Simulation summary

Co3Ni (P-6m2), at a pressure of 8 GPa by GGA-PBEsol (remark: doubtful: differences from other cells or methods may come from unequal k-meshes, smearings or other settings) -> MCA energy (positive for easy-axis anisotropy) 0.009 meV/atom, magneto-crystalline anisotropy energy (MAE) per volume (positive values favour an easy axis) 0.148 MJ/m³
junction between KTaO3 and KSb0.5Ta0.5O3, strained to GdScO3 (001) by a dielectric-dependent hybrid + SOC -> valence band lineup (KTaO3 measured from KSb0.5Ta0.5O3) 0.342 eV, theoretical Eg(KTaO3) 3.80 eV, theoretical Eg(KTa0.5Sb0.5O3) 5.16 eV
ScTiNiIr (F-43m) by r²SCAN -> magnitude of ms(Ni) with SOC 0.57 Bohr magnetons
Tl2(SeH)I (P2_1/m) by r2SCAN+rVV10 shifted to the HSE06 gap -> theoretical optical absorption onset relative to Eg 0.05 eV, lowest photon energy with direct absorption coefficient α_dir ≥ 10 μm⁻¹ 2.76 eV, direct contribution to the absorption coefficient at 589 nm 0.00 per μm, η_max of an ideal 0.5 μm thick solar cell (direct transitions only) 18.8 %
AgPtCl6 (C2/c) by r2SCAN+rVV10 -> average volume of silver atoms by Bader partitioning 16.7 Å^3, average volume of platinum atoms by Bader partitioning 14.2 Å^3, average volume of chlorine atoms by Bader partitioning 26.8 Å^3
Na2NpMoO6 (P2_1/c) by r2SCAN shifted to the HSE06 gap -> RI at 589 nm (7° from the c axis) 2.90, n (E ∥ b, λ = 589 nm) 3.39, n(589 nm) nearly ⊥ bc 4.10
Al3NP2 (P3m1) by HSE -> theoretical Eg 0.92 eV
Y4N2O3 (C2/m) by r²SCAN -> ΔEf -2.83 eV atom⁻¹
Rb2LiVBr6 (C2/m) by r2SCAN+U+rVV10 -> n-type DOS effective mass 14 m_0, 300 K effective density of conduction-band states NC 1.3e+21 cm⁻³, energy distance to the next-lowest conduction band with the same spin orientation 1.19 eV, hole effective mass mp* 11 m_0, valence band DOS mass 8.8 m_0, effective density of states for holes at T = 300 K 6.5e+20 cm⁻³
ordered MoSe1.5S0.5 (P-6m2), hole-type charge carriers by r2SCAN + SOC (remark: The undoped crystal's own electrons and holes change the coefficient by 10 μV/K or more up to 10¹⁹ per cm³ at 600 K and up to 10¹⁹ at 900 K, and the second set's often at heavier doping and lower temperature too. Those values, of which some even have their sign reversed, hang on the gap, and on giving electrons and holes the same relaxation time. r2SCAN usually makes a gap too narrow) -> Seebeck coefficient at 900 K and a carrier concentration of 1e+19 cm⁻³ 157 μV K⁻¹, Seebeck coefficient at 900 K and a carrier concentration of 1e+20 cm⁻³ 272 μV K⁻¹, Seebeck coefficient at 900 K and a carrier concentration of 1e+21 cm⁻³ 128 μV K⁻¹
LaPd3Sb2 (C2/m) by r²SCAN -> density of states at the Fermi energy 0.39 per eV per atom
Na3Ag3As2 (R-3m) by GGA-PBEsol (remark: doubtful: the gap is so narrow that the bands may be inverted) -> directional harmonic mean hole mass ⟨1/mh*⟩⁻¹ 0.244 m_0